DFT results

Within HSE06, a neutral H vacancy (site 1 of 3) in SrMg2H6 (P4/mmm) (72-atom cell) is found to have a computed widest gap near the Fermi level of 1.982 eV, a computed gap between filled and empty levels of 1.069 eV, a net spin moment of the cell of 1 μB and a largest spin moment on one atom of 0.028 μB.
Mn2Ir5ZnB2 (P4/mbm, tetragonal) was studied in r2SCAN, where its largest spin moment within a sphere equals 3.99 μB and its best other order less best altermagnet equals -29 meV per magnetic atom.
PbBiVO<sub>5</sub> (C2/m) was studied in r2SCAN, where its net magnetic moment equals 0.00 μB per atom.
Mg<sub>2</sub>Au<sub>4</sub>Se<sub>5</sub>S<sub>3</sub> (P1) was studied in r2SCAN, where its mean electron effective mass equals 0.96 electron masses.
Within r2SCAN, Mn<sub>4</sub>AuAl<sub>5</sub> (P4/mmm) (remark: doubtful) is found to have a formation energy of -0.31 eV per atom.
Within r2SCAN, Ti<sub>2</sub>Pt<sub>2</sub>Cu<sub>2</sub>InAl (P-4m2) is found to have a reflectance (450 nm) of 38 %, a reflectance (550 nm) of 45 %, a reflectance (633 nm) of 50 % and a reflectance (650 nm) of 51 %.
Ba<sub>2</sub>NiTe<sub>2</sub>F<sub>2</sub> (P-4m2) was studied in r2SCAN, where its states at Fermi level with spin-orbit coupling equals 0.43 per eV per atom.
wurtzite magnesium monoxide (P6<sub>3</sub>mc) was studied in r2SCAN, where its net magnetic moment equals 0.00 μB per atom.
Cu on Ga's site in β-Ga2O3 (C2/m) (site 4i at 0.34 0 0.19, in the growth that favours it most) was studied in r2SCAN with HSE06 band edges (remark: further charges may be stable), where its formation energy with Fermi level at valence band top (charge 0) equals 1.00 eV, its formation energy with Fermi level at valence band top (charge -1) equals 3.65 eV and its formation energy with Fermi level at valence band top (charge -2) equals 8.46 eV.
Sr<sub>2</sub>ZrSnO<sub>6</sub> (C2/m) was studied in r2SCAN+D3(BJ)-ATM, where its lowest optical phonon at the zone centre (negative if imaginary) equals 70.60 cm⁻¹, its mean electronic relative permittivity equals 4.001 and its long-wavelength refractive index (mean over directions) equals 2.000.
Within PBEsol, MgLa<sub>2</sub>Li<sub>3</sub>Al<sub>4</sub> (P-4m2) is found to have a volume of 21.7 Å³ per atom.
Within PET-OMat-S (machine-learned potential), Fe2Rh5Pt (I4/mmm) is found to have a volume of 13.9 Å³ per atom.